Task: estimate the DFT-PBE result for trigonal SnGe2Te3 (P-3m1).
Answer: unit cell volume (6 atoms) 172.7 Å³